First-principles data

S1 Se3 Zr4 (C2) was studied in GFN1-xTB (tight binding), where its unit cell volume equals 344.1 Å³, its number of atoms in the cell equals 16 and its volume per atom equals 21.51 Å³.
Ni3 O5 Zr1 (Pc) was studied in r2SCAN+U, where its unit cell volume (Z = 8) equals 753.1 Å³.
Within EAM (force field), Ag1 Ni7 (Fm-3m) is found to have a volume of the conventional unit cell of 378.7 Å³ and a number of atoms in the cell of 32.
Pt3 Re1 (I4/mmm) was studied in DFT-r2SCAN, where its cell volume (8 atoms) equals 119.5 Å³.
Within DFT-r2SCAN, CaZr2Ir3 (P4/mmm) is found to have a volume of the conventional unit cell of 112.6 Å³ and a number of formula units Z of 1.
Within r2SCAN+U, Cd1 F24 Mn15 O4 (Cm) is found to have a cell volume of 1069 Å³, a number of atoms in the cell of 88 and a volume per atom of 12.15 Å³.
Within vdW-DF3-opt1, Ba1 Cu1 In1 Si2 (I-4m2) is found to have a unit cell volume of 213.1 Å³ and a number of formula units Z of 2.
YAl3N4 (Cmmm) was studied in PET-OMat-S (machine-learned potential), where its cell volume equals 161.7 Å³ and its number of formula units Z equals 2.
NaRuAlH6 (F-43m) was studied in DFT-r2SCAN, where its unit-cell volume equals 325.1 Å³ and its number of atoms in the cell equals 36.
Li1 Po3 Ra1 (Cmcm) was studied in r2SCAN+rVV10, where its volume of the unit cell equals 716.8 Å³ and its number of atoms in the cell equals 20.
Ag1 Al6 Co1 (P-6m2) was studied in DFT-PBE, where its cell volume (Z = 1) equals 128.6 Å³.
Al2 O6 W1 (P4_2/mnm) was studied in DFT-PBE, where its unit cell volume equals 178.2 Å³ and its number of atoms in the cell equals 18.
Au5 Pd4 (I4/mmm) was studied in DFT-PBEsol, where its volume of the unit cell equals 285.4 Å³ and its number of formula units Z equals 2.
Within optB88-vdW, Ge2 La1 Mg1 Pt1 (I-4m2) is found to have a volume of the conventional unit cell (10 atoms) of 205.0 Å³ and a volume per atom of 20.50 Å³.
Within DFT-PBEsol, Ba1 Ca1 (P6_3/mmc) is found to have a conventional cell volume of 192.3 Å³ and a number of formula units Z of 2.
Within DFT-r2SCAN, C3 Ta1 U2 (P6_3/mmc) is found to have a volume of the unit cell of 160.4 Å³ and a number of formula units Z of 2.
Within r2SCAN+SOC, Ag1 Br2 Cl4 Fr2 Sc1 (I4/mmm) is found to have a unit cell volume (Z = 2) of 618.4 Å³.
Within SevenNet-0 (machine-learned potential), Ir1 Mn2 Pd1 (C2/m) (remark: doubtful: it relaxed to a cell whose proportions differ from the given one's by over 8%) is found to have a volume of the conventional unit cell of 107.1 Å³ and a number of formula units Z of 2.
Within DFT-r2SCAN, Mg3Pb4Se7 (C2/m) is found to have a unit-cell volume of 724.8 Å³ and a number of formula units Z of 2.
Co2 Fe2 Mn1 (P-1) was studied in DFT-PBEsol, where its unit cell volume (Z = 2) equals 109.5 Å³ and its volume per atom equals 10.95 Å³.
Within PET-OMAD-S (machine-learned potential), AgTlSe (Pnma) is found to have a cell volume V (Z = 4) of 280.8 Å³.
Hg1 Li2 S2 Se2 Si1 (Fmm2) was studied in DFT (LDA), where its unit-cell volume (32 atoms) equals 677.1 Å³ and its volume per atom equals 21.16 Å³.
Within DFT-PBEsol, Nb5VIn2 (I4/mmm) is found to have a unit cell volume (Z = 2) of 285.1 Å³.
Within DFT-PBE, Al1 Ga1 Li2 S4 (I-4) is found to have a conventional cell volume (16 atoms) of 325.0 Å³.
K2 Nb1 O6 Ta1 (Fm-3m) was studied in WC, where its unit-cell volume equals 506.5 Å³ and its number of atoms in the cell equals 40.
Ca1 Mg2 O8 P2 (R-3) was studied in DFT-r2SCAN, where its unit cell volume (hexagonal axes, 39 atoms) equals 415.2 Å³.
cadmium telluride (I-4m2) was studied in DFT-PBEsol (remark: doubtful), where its unit cell volume equals 106.6 Å³, its number of atoms in the cell equals 4 and its volume per atom equals 26.65 Å³.
Within DFT-HSE06, Al1 Te3 Y1 (P2_1/m) is found to have a unit cell volume (10 atoms) of 359.9 Å³.
F6 Na1 Rb1 Rh1 (P312) was studied in DFT (LDA), where its conventional cell volume (Z = 1) equals 151.0 Å³.
Hf1 Nb3 O8 (Pmmm) was studied in DFT-PBEsol, where its unit cell volume (Z = 1) equals 142.4 Å³.
Within DFT-r2SCAN, rock-salt silver chloride is found to have a unit cell volume (8 atoms) of 171.1 Å³.
Bi1 Cl1 F2 (P4/mmm) was studied in DFT-r2SCAN, where its volume of the unit cell (4 atoms) equals 110.5 Å³ and its volume per atom equals 27.62 Å³.